First-principles data

r2SCAN run on TiSn2O4 (space group P42/mbc) finished: magnetic moment = 0.00 μB per formula unit
HSE06 run on MnOF (space group P41212) finished: magnetic moment = 0.00 μB per formula unit
r2SCAN run on Co1 Eu2 Ru3 Si4 (space group C222, No. 21) (remark: another spin order may be lower) finished: magnetic moment = 13.77 μB per formula unit
r²SCAN+rVV10 run on S1 Sm1 (space group Fm-3m, No. 225) (remark: other calculations of this phase find no net moment) finished: magnetic moment = 5.83 μB per formula unit
r²SCAN+rVV10 run on GaCrSe3 (space group Pnma) finished: magnetic moment = 0.00 μB per formula unit
r2SCAN run on Bi3 Ca2 Lu3 (space group P6_3/mcm, No. 193) finished: magnetic moment = 0.00 μB per formula unit
HSE06 run on Co1 Ru2 Si1 (space group F-43m, No. 216) (remark: another spin order may be lower) finished: magnetic moment = 4.80 μB per formula unit
LDA run on Cr2 Hf1 N5 Ti2 (space group R3m, No. 160) (remark: another spin order may be lower) finished: magnetic moment = 4.06 μB per formula unit
r2SCAN run on Br4 Ga1 H4 N1 (space group Pnma, No. 62) finished: magnetic moment = 0.00 μB per formula unit
r2SCAN run on P2 Sc1 Zr1 (space group P4/mmm, No. 123) finished: magnetic moment = 0.00 μB per formula unit
PBE+D3(BJ) run on Cu1 F4 Na2 (space group P2_1/c, No. 14) finished: magnetic moment = 1.00 μB per formula unit
r2SCAN run on Ga2 Ni1 (space group Fm-3m, No. 225) finished: magnetic moment = 0.00 μB per formula unit
LAK run on Br2 C4 Cs2 N4 Ni1 Pd1 (space group I4/mmm, No. 139) (remark: another spin order may be lower) finished: magnetic moment = 2.00 μB per formula unit
r2SCAN run on Ce2 Hf1 O5 (space group Pnma, No. 62) (remark: the magnetic order is undecided) finished: magnetic moment = 2.0 μB per formula unit
r²SCAN+rVV10 run on Br9 Rb3 W2 (space group R3m, No. 160) finished: magnetic moment = 0.00 μB per formula unit
r2SCAN run on In3 Ti7 Zn2 (space group Fmmm, No. 69) finished: magnetic moment = 0.00 μB per formula unit
r²SCAN+D3(BJ)-ATM run on BaV2F6 (space group P-31m) (remark: not the ground state) finished: magnetic moment = 6.00 μB per formula unit
r2SCAN run on Ba3Ag2AuBi3 (space group P-62m) finished: magnetic moment = 0.00 μB per formula unit
BEEF-vdW run on Ba2 F2 O2 (space group C2/m, No. 12) finished: magnetic moment = 0.00 μB per formula unit
r²SCAN+rVV10 run on monazite-type LaVO4 finished: magnetic moment = 0.00 μB per formula unit
r2SCAN run on As2 Ba1 Ge1 O8 (space group C2/m, No. 12) finished: magnetic moment = 0.00 μB per formula unit
r²SCAN+rVV10 run on ScCoBi7 (space group R3m) finished: magnetic moment = 0.83 μB per formula unit
PBEsol+SOC run on EuPt4Ag (space group F-43m) (remark: not the ground state) finished: magnetic moment = 6.56 μB per formula unit
r2SCAN run on BaAl2O(BO3)2 (space group Cm) finished: magnetic moment = 0.00 μB per formula unit
PBE+U run on Ag2 Mn3 O8 V1 (space group P31c, No. 159) (remark: another spin order may be lower) finished: magnetic moment = 12.00 μB per formula unit
r2SCAN run on Ba1 O4 Sr3 (space group Pm-3m, No. 221) finished: magnetic moment = 0.00 μB per formula unit
r²SCAN+U run on Li3Fe2O6 (space group Fdd2) finished: magnetic moment = 0.00 μB per formula unit
r2SCAN run on F6 Pd1 Tc1 (space group R-3, No. 148) finished: magnetic moment = 1.00 μB per formula unit
r2SCAN run on Gd1 Ru4 Sb2 Sn4 (space group I-42m, No. 121) (remark: the magnetic order is undecided) finished: magnetic moment = 0.00 μB per formula unit
r2SCAN run on Nb1 O5 Sc2 (space group P1, No. 1) finished: magnetic moment = 0.00 μB per formula unit
r²SCAN+rVV10 run on Fe1 H1 Li1 O5 P1 (space group P-1, No. 2) finished: magnetic moment = 0.00 μB per formula unit
r²SCAN+U run on Nb2 O5 Ti1 (space group P1, No. 1) (remark: the magnetic order is undecided) finished: magnetic moment = 0.50 μB per formula unit